Simulation summary

compound, symmetry, method, remark, result
Sn2Sc2Te5, "P-3m1, trigonal", r²SCAN+rVV10, -, cell volume (9 atoms) 280.9 Å³
Cd2Mn3Te5, "Cm, monoclinic", r²SCAN+rVV10, -, cell volume 581.4 Å³; number of formula units Z 2
TlLiCu2Br4, "I222, orthorhombic", r2SCAN, -, cell volume (16 atoms) 450.0 Å³
PbSi6C4Ge3, "R3m, rhombohedral", AM05, -, "cell volume (hexagonal axes, 42 atoms) 624.5 Å³"
Zr2FeSi2, "P4/mbm, tetragonal", PBEsol, -, cell volume 156.2 Å³; number of atoms in the cell 10; volume per atom 15.62 Å³
stannite Ag2CdGeSe4, I-42m, vdW-DF2, -, cell volume (Z = 2) 480.5 Å³
FeCo3, Pm-3m, LDA, doubtful, cell volume 40.08 Å³; number of atoms in the cell 4
LaCd2SbO6, "Pc, monoclinic", r2SCAN, -, cell volume (20 atoms) 267.8 Å³; volume per atom 13.39 Å³
AuInO2, "R-3m, rhombohedral", r²SCANh, -, "cell volume (hexagonal axes, Z = 3) 175.6 Å³"
TiIrSi2, "P2_1/m, monoclinic", r2SCAN, -, cell volume (8 atoms) 113.2 Å³
Sr2SbSnP, "P2_1/m, monoclinic", r2SCAN, -, cell volume (Z = 2) 337.3 Å³
La3Si4, "Immm, orthorhombic", r2SCAN, -, cell volume (Z = 2) 335.9 Å³; volume per atom 23.99 Å³
CuCd2GaSe4, "Fmm2, orthorhombic", PET-OMat-S (machine-learned potential), -, cell volume (32 atoms) 833.8 Å³
C14H8Se2, "Pbca, orthorhombic", r²SCAN+rVV10, -, cell volume 1081 Å³; number of atoms in the cell 96
Cs2NaErF6, "Fm-3m, cubic", r2SCAN, -, cell volume (Z = 4) 725.6 Å³
Mn2Al2HfON4, R3m, r2SCAN, -, "cell volume (hexagonal axes, 30 atoms) 347.4 Å³; volume per atom 11.58 Å³"